Computed values

R-Nb₂O₅; derived from perturbation theory for the dielectric response (r2SCAN); largest principal Born effective charge of Nb 7.40 e; highest principal index of refraction 2.23